DFT results

crystal & symmetry & functional & result \\
\hline
Cd₂SSeSn₂Te₂ & R3m, No. 160 & PET-OMat-S (machine-learned potential) & formation energy -0.4 eV/atom \\
SSbSc₂ & Pmmn, No. 59 & OFR2 & calculated band gap 0.0 eV \\